First-principles data

Calculations on ZnScCrS$_4$ (Imma, No. 74) with DFT-r2SCAN yield an entropy of lattice vibrations at 50 K of 11.2 J/(mol K), an entropy of lattice vibrations at 100 K of 46.9 J/(mol K), an entropy of lattice vibrations at 200 K of 122.5 J/(mol K), an entropy of lattice vibrations at 298 K of 181.3 J/(mol K), an entropy of lattice vibrations at 600 K of 296.1 J/(mol K) and an entropy of lattice vibrations at 1000 K of 383.6 J/(mol K).
With DFT-r2SCAN, we obtain for scheelite-type silver perrhenate (AgReO4) an entropy of lattice vibrations at 50 K of 27.6 J/(mol K), an entropy of lattice vibrations at 100 K of 66.0 J/(mol K), an entropy of lattice vibrations at 200 K of 124.2 J/(mol K), an entropy of lattice vibrations at 298 K of 166.8 J/(mol K), an entropy of lattice vibrations at 600 K of 255.6 J/(mol K) and an entropy of lattice vibrations at 1000 K of 327.6 J/(mol K). Measurements on it find a standard entropy of 36.6 cal/(mol K) (298 K).
Calculations on CaAl2Se4 (Cccm) with r²SCAN+rVV10 yield an entropy of lattice vibrations at 50 K of 28.0 J/(mol K), an entropy of lattice vibrations at 100 K of 82.6 J/(mol K), an entropy of lattice vibrations at 200 K of 170.1 J/(mol K), an entropy of lattice vibrations at 298 K of 231.0 J/(mol K), an entropy of lattice vibrations at 600 K of 347.2 J/(mol K) and an entropy of lattice vibrations at 1000 K of 435.4 J/(mol K).
Calculations on B2 ErCd with DFT-r2SCAN yield an entropy of lattice vibrations at 50 K of 20.2 J/(mol K), an entropy of lattice vibrations at 100 K of 46.8 J/(mol K), an entropy of lattice vibrations at 200 K of 78.8 J/(mol K), an entropy of lattice vibrations at 298 K of 98.4 J/(mol K), an entropy of lattice vibrations at 600 K of 133.0 J/(mol K) and an entropy of lattice vibrations at 1000 K of 158.4 J/(mol K).